DFT results

When orthorhombic KB3N2H12 (space group Cmcm) is calculated with r2SCAN, the K-site Vzz is -1.91 ×10²¹ V/m², the quadrupole asymmetry parameter for potassium is 0.53, the size of the K NMR quadrupolar coupling CQ is 2.79 MHz, the K NQR frequency ν_NQR (highest line) is 1.46 MHz, the N-site Vzz is -2.98 ×10²¹ V/m² and the quadrupole asymmetry parameter for nitrogen is 0.77.
When rhombohedral FrAmCl6 (space group R-3m) is calculated with r2SCAN+rVV10, the Fr-site Vzz is -1.74 ×10²¹ V/m², the quadrupole asymmetry parameter for francium is 0.04, the Cl-site Vzz is 11.3 ×10²¹ V/m², the quadrupole asymmetry parameter for chlorine is 0.16, the size of the Cl NMR quadrupolar coupling CQ is 22.3 MHz and the Cl NQR frequency ν_NQR (highest line) is 11.2 MHz.
We ran r2SCAN on orthorhombic CaAl4S7 (space group Pmn21) and found that its Ca-site Vzz is -0.43 ×10²¹ V/m², its quadrupole asymmetry parameter for calcium is 0.63, its size of the Ca NMR quadrupolar coupling CQ is 0.420 MHz and its Ca NQR frequency ν_NQR (highest line) is 0.086 MHz.
When Mg3Rh3In (space group R-3m) is calculated with r2SCAN, the In-site Vzz is 20.7 ×10²¹ V/m², the quadrupole asymmetry parameter for indium is 0.00, the size of the In NMR quadrupolar coupling CQ is 386 MHz and the In NQR frequency ν_NQR (highest line) is 64.3 MHz.
When monoclinic AgInAl4Te8 (space group C2) is calculated with r2SCAN+rVV10, the Ag-site Vzz is -0.90 ×10²¹ V/m², the quadrupole asymmetry parameter for silver is 0.38, the In-site Vzz is 1.79 ×10²¹ V/m², the quadrupole asymmetry parameter for indium is 0.69, the size of the In NMR quadrupolar coupling CQ is 33.5 MHz and the In NQR frequency ν_NQR (highest line) is 5.36 MHz.
We ran r2SCAN+rVV10 on monoclinic C8H6Cd2I4N4 (space group P21/c) and found that its Cd-site Vzz is -2.22 ×10²¹ V/m² and its quadrupole asymmetry parameter for cadmium is 0.50.
We ran r2SCAN on monoclinic Cs2As2OF10 (space group P21/m) and found that its Cs-site Vzz is 2.60 ×10²¹ V/m², its quadrupole asymmetry parameter for cesium is 0.66, its size of the Cs NMR quadrupolar coupling CQ is 0.216 MHz, its Cs NQR frequency ν_NQR (highest line) is 0.044 MHz, its O-site Vzz is 16.0 ×10²¹ V/m² and its quadrupole asymmetry parameter for oxygen is 0.60.
When EuAuAl6 (space group P4/mmm) is calculated with r2SCAN, the Eu-site Vzz is 6.76 ×10²¹ V/m², the quadrupole asymmetry parameter for europium is 0.00, the size of the Eu NMR quadrupolar coupling CQ is 148 MHz and the Eu NQR frequency ν_NQR (highest line) is 44.3 MHz.
We ran r2SCAN on cubic La12Ni6P (space group Im-3) and found that its La-site Vzz is -6.14 ×10²¹ V/m², its quadrupole asymmetry parameter for lanthanum is 0.19, its size of the La NMR quadrupolar coupling CQ is 30.6 MHz, its La NQR frequency ν_NQR (highest line) is 6.53 MHz, its Ni-site Vzz is 7.06 ×10²¹ V/m² and its quadrupole asymmetry parameter for nickel is 0.39.
When trigonal Zr2AuZn6 (space group P-3m1) is calculated with r2SCAN, the Zr-site Vzz is 4.56 ×10²¹ V/m², the quadrupole asymmetry parameter for zirconium is 0.00, the size of the Zr NMR quadrupolar coupling CQ is 19.4 MHz, the Zr NQR frequency ν_NQR (highest line) is 5.82 MHz, the Zn-site Vzz is 1.89 ×10²¹ V/m² and the quadrupole asymmetry parameter for zinc is 0.99.
We ran r2SCAN on Ba2YO3F (space group P4/nmm) and found that its Y-site Vzz is 10.7 ×10²¹ V/m², its quadrupole asymmetry parameter for yttrium is 0.00, its F-site Vzz is -0.092 ×10²¹ V/m² and its quadrupole asymmetry parameter for fluorine is 0.00.
When orthorhombic TiFeSb (space group Pnma) is calculated with r2SCAN, the Sb-site Vzz is 3.15 ×10²¹ V/m², the quadrupole asymmetry parameter for antimony is 0.46, the size of the Sb NMR quadrupolar coupling CQ is 41.4 MHz and the Sb NQR frequency ν_NQR (highest line) is 12.0 MHz.